When NaFeCl4 [P2_12_12_1, no. 19] is calculated with r²SCAN+U+rVV10, the total spin moment is 0.00 μB/formula unit.